Computed values

| crystal | space group | method | result |
|---|---|---|---|
| Ba2BiVO6 | P4/mmm | PET-OMat-S (machine-learned potential) | conventional cell volume 153.7 Å³; number of atoms in the cell 10 |
| triclinic Na₂CaZrO₄ | P1 | MACE-MPA-0+D3(BJ) (machine-learned potential) | cell volume 312.2 Å³; number of atoms in the cell 24 |